compound; symmetry; functional; magnetic moment [μB/formula unit]
Sc2NCl; R-3m; r2SCAN meta-GGA; 0.00
Cs3(N3)Te; Cm; r2SCAN meta-GGA; 0.00
Ca5Al5Bi; P-6m2; r2SCAN meta-GGA; 0.00
Mg8Ni15PdO24; Cmm2; r2SCAN+U; 0.00
PdTlSb; P2_13; r2SCAN meta-GGA; 0.00
Al8C32PN15H32Br24; P1; r2SCAN+D4; 0.00
V2B5; C2/m; r2SCAN meta-GGA; 0.00
V5SiC2; Immm; r2SCAN meta-GGA; 0.00
RbNbBr3; P63/mmc; r2SCAN+rVV10; 0.00
SrPtS; Cmc2_1; r2SCAN meta-GGA; 0.00
Mo5O12; P2_13; r2SCAN+U; 0.00
Sr5V3O13; P6_3/m; r2SCAN+U; 0.00
CeRuSn; C2/m; r2SCAN meta-GGA; 0.00
NiCu11Ge3Sb; P2_1/m; HSE06 hybrid DFT; 0.00
Sc2Pt2Al; C2/m; r2SCAN meta-GGA; 0.00
TaV2Se6; P-31m; r2SCAN+rVV10; 3.1